DFT results

- orthorhombic chromium monoboride (Cmcm): PBEsol unit cell volume (Z = 4) 65.07 Å³
- monoclinic Ti<sub>3</sub>Ni<sub>3</sub>PtBi<sub>4</sub> intermetallic (Cm): PBEsol volume of the conventional unit cell 440.9 Å³, number of atoms in the cell 22
- Ga6AlPSb6 (Imm2): r2SCAN cell volume 769.7 Å³, number of formula units Z 2
- triclinic VNICl<sub>3</sub> (P-1): HSE06+D3 cell volume (Z = 2) 327.7 Å³
- cubic Ac<sub>2</sub>ZnSn intermetallic (Fm-3m): LDA volume of the unit cell 479.4 Å³, number of formula units Z 4
- Li2CoTiO4 (C2/m): PBE unit-cell volume (Z = 2) 146.8 Å³
- Cd2Zn2S3Se (R3m): r2SCAN+D4 volume of the conventional unit cell (hexagonal axes) 550.7 Å³, number of formula units Z 3
- orthorhombic Rb<sub>3</sub>NbO<sub>4</sub> (rubidium niobium oxide) (Imm2): PBEsol unit cell volume (Z = 2) 378.8 Å³
- monoclinic dibarium trisilicate (P2<sub>1</sub>): rigid-ion Morse (force field) cell volume (Z = 4) 835.0 Å³
- rhombohedral FrLuSe<sub>2</sub> (francium lutetium selenide) (R-3m): PBEsol+SOC volume of the conventional unit cell (hexagonal axes) 369.3 Å³, number of atoms in the cell 12
- K2LiHgCl5 (Cmc21): r2SCAN+rVV10 conventional cell volume (36 atoms) 910.4 Å³
- Cu2 Hg1 S1 Se3 Sn1 (Cm, monoclinic): PET-OMat-S+D3(BJ) (machine-learned potential) unit cell volume (16 atoms) 376.1 Å³
- tetragonal Sc<sub>2</sub>MgCBi (P4/mmm): r2SCAN unit cell volume 92.95 Å³, number of atoms in the cell 5, volume per atom 18.59 Å³
- tetragonal Cs<sub>2</sub>CaI<sub>4</sub> (cesium calcium iodide) (I4/mmm): PBEsol unit cell volume 688.8 Å³, number of atoms in the cell 14
- tetragonal BaHgF<sub>4</sub> (barium mercury fluoride) (P4/mmm): PBEsol unit cell volume 99.66 Å³, number of atoms in the cell 6
- Ti3IrPd2Ge2Si (Amm2): MS-B86bl volume of the unit cell (18 atoms) 271.3 Å³
- monoclinic Cu<sub>2</sub>ZnSnSe<sub>2</sub>Te<sub>2</sub> (C2): PBEsol cell volume (Z = 2) 404.1 Å³
- Zr3Fe5P4 (Pm): r2SCAN unit-cell volume (Z = 1) 164.6 Å³
- monoclinic MoAs<sub>2</sub>P<sub>2</sub> (C2/c): r2SCAN volume of the unit cell 359.8 Å³, number of formula units Z 4
- LaVS4 (P2/m): PBE+D3(BJ) conventional cell volume 116.4 Å³, number of atoms in the cell 6
- orthorhombic In<sub>2</sub>Sn<sub>2</sub>O<sub>6</sub>IBr (Fmmm): PBEsol cell volume 788.1 Å³, number of formula units Z 4
- TaNb2N3 (P4/mmm): MACE-MPA-0 (machine-learned potential) volume of the unit cell 77.45 Å³, number of formula units Z 1
- Cs3SO4H (P-43m): r2SCAN unit cell volume (Z = 1) 213.6 Å³, volume per atom 23.74 Å³
- monoclinic Gd<sub>2</sub>LuFeO<sub>6</sub> (gadolinium lutetium iron oxide) (P2<sub>1</sub>/c): r2SCAN unit cell volume (Z = 2) 252.6 Å³